Calculated properties

We ran DFT-PBEsol on TiRuW2N4 [Pmm2] (on the lattice of TiNbW2N4) and found that its density of states within about 0.2 eV of the Fermi energy is 0.514 states/eV per atom. We ran DFT-PBEsol on TiPdAu [I4mm] and found that its density of states within about 0.2 eV of the Fermi energy is 0.518 states/eV per atom, its mean carrier speed at the Fermi energy is 3.625 10⁵ m/s, its G_VRH is 51.66 GPa, its E_Hill is 141.8 GPa, its elastic stiffness coefficient c11 is 210.0 GPa and its elastic stiffness coefficient c12 is 194.1 GPa. We ran DFT (LDA) on Ca3Sn [Pm-3m] and found that its density of states within about 0.2 eV of the Fermi energy is 0.644 states/eV per atom. We ran r2SCAN+SOC on rhombohedral YC₆ [R3̄m] (same cell size and shape as CaC₆) and found that its density of states within about 0.2 eV of the Fermi energy is 0.217 states/eV per atom. We ran DFT (LDA) on Ti2Ta [Cmcm] and found that its density of states within about 0.2 eV of the Fermi energy is 1.348 states/eV per atom. When tetragonal LaAuGa₆ [P4/mmm] (P = 20 GPa) is calculated with r2SCAN+SOC, the density of states within about 0.2 eV of the Fermi energy is 0.235 states/eV per atom. When tetragonal YPt₃P [P4mm] is calculated with DFT-r2SCAN, the density of states within about 0.2 eV of the Fermi energy is 0.435 states/eV per atom, the direction-averaged Drude plasma frequency is 4.082 eV, the intraband plasma frequency ωp (E ∥ ab) is 3.979 eV, the bare c-axis plasma frequency ωp,c is 4.282 eV, the direction-averaged ρλ is 16.70 10⁻¹⁶ Ω m² and the resistivity–mean free path product in the basal plane is 16.83 10⁻¹⁶ Ω m². When rhombohedral La₄Mg₃Ga [R3̄m] is calculated with r2SCAN+SOC, the density of states within about 0.2 eV of the Fermi energy is 1.055 states/eV per atom. When hexagonal ZrCu₃ [P6₃/mmc] is calculated with MS0, the density of states within about 0.2 eV of the Fermi energy is 0.677 states/eV per atom. When rhombohedral ScInSb₂Te₆ [R3m] is calculated with rSCAN, the density of states within about 0.2 eV of the Fermi energy is 0.172 states/eV per atom. We ran DFT-r2SCAN on tetragonal Mg₄Cu₃Ga [P4/mmm] and found that its density of states within about 0.2 eV of the Fermi energy is 0.272 states/eV per atom. We ran BEEF-vdW on cubic ZrMnCoSn [F4̄3m] and found that its density of states within about 0.2 eV of the Fermi energy is 0.256 states/eV per atom, its mean carrier speed at the Fermi energy is 1.483 10⁵ m/s, its G_VRH is 89.84 GPa, its E_Hill is 227.1 GPa, its elastic stiffness coefficient c11 is 281.3 GPa and its elastic stiffness coefficient c12 is 99.95 GPa.